DFT results

chalcopyrite MgSiAs2 [I-42d], at 300 K; r2SCAN meta-GGA; lattice thermal conductivity 21 W/(m·K); monoisotopic lattice thermal conductivity 21 W/(m·K); phonon thermal conductivity κph in grains of size 100 nm 8.3 W/(m·K); thermal diffusivity due to phonons 13 mm²/s; volumetric heat capacity at constant volume 1.57 MJ/(m³ K); heat-capacity-weighted relative anharmonic linewidth (% of phonon frequency) 0.54